Computed values

crystal  symmetry  case  theory  electronic DOS in a window of about ±0.4 eV centered on the Fermi energy [states/eV per atom]
WMo5N6  #155  neutral vacant tungsten site, 48-atom supercell  DFT (LDA)  0.499
Pt4NiCuAl9  #1  neutral vacant platinum site (site 4 of 4), 45-atom supercell  DFT-HSE06  0.344